Calculated properties

compound  symmetry  method  harmonic heat capacity at 298 K by r2SCAN+U [J/(mol K)]  observed
Li2TiO3  Fddd  r2SCAN+U, harmonic, at constant volume  111.0  Li2TiO3 (C2/c): heat capacity = 26.54 cal/(mol K) (298 K)